Calculated properties

Calculations on Zr(BO₃)F (space group Pmma, #51) with HSE06 yield a volume of the unit cell (12 atoms) of 163.2 Å³. Calculations on Rb₂Sb₂SSe₃ (space group P1, #1) with PET-OMAD-S (machine-learned potential) yield a volume of the unit cell (8 atoms) of 277.4 Å³ and a volume per atom of 34.67 Å³. Calculations on TiCrIr6 (space group P-6m2) with OFR2 yield a volume of the unit cell of 110.3 Å³ and a number of formula units Z of 1. Calculations on rutile MgF₂ (space group P4₂/mnm, #136) with PBEsol+D3 yield a volume of the unit cell of 66.44 Å³, a number of formula units Z of 2 and a volume per atom of 11.07 Å³. With PBE, we obtain for Ru₃PtNiSi₅ (space group P4mm, #99) a volume of the unit cell (10 atoms) of 128.2 Å³. Calculations on BaLaCu₂Bi₂ (space group P3̄m1, #164) with SevenNet-0 (machine-learned potential) yield a volume of the unit cell of 172.8 Å³ and a number of formula units Z of 1. Calculations on Nb₆C₃N₂ (space group C2/m, #12) with r2SCAN+SOC yield a volume of the unit cell of 263.1 Å³, a number of formula units Z of 2 and a volume per atom of 11.96 Å³. Calculations on GeCl₃ (space group R3̄, #148) with MACE-MPA-0+D3(BJ) (machine-learned potential) yield a volume of the unit cell (hexagonal axes, 24 atoms) of 826.7 Å³. Calculations on Zn₃W₃O₈ (space group R3̄m, #166) with r²SCAN yield a volume of the unit cell (hexagonal axes, Z = 6) of 1114 Å³. Calculations on ZrFe₂In₅ (space group I4/mmm, #139) with PBEsol yield a volume of the unit cell (16 atoms) of 297.4 Å³. With BEEF-vdW, we obtain for Sr₆ZnAl (space group Cmmm, #65) a volume of the unit cell of 683.7 Å³ and a number of atoms in the cell of 16. Calculations on ZrTi2AgN (space group P4/mmm) with HSE06 yield a volume of the unit cell (Z = 1) of 76.03 Å³. Calculations on In₂SeS (space group R3m, #160) with PET-MAD-S 1.6+D3(BJ) (machine-learned potential) yield a volume of the unit cell (hexagonal axes) of 332.1 Å³ and a number of formula units Z of 3. Calculations on YCoAl2 (space group Cmcm) with r²SCAN yield a volume of the unit cell of 282.2 Å³ and a number of formula units Z of 4. With SevenNet-0 (machine-learned potential), we obtain for TiAlO₃ (space group P6₃/mmc, #194) a volume of the unit cell (10 atoms) of 105.8 Å³. With PBE, we obtain for Rb₂Mn₃S₄ (space group Ibam, #72) a volume of the unit cell of 870.5 Å³ and a number of atoms in the cell of 36.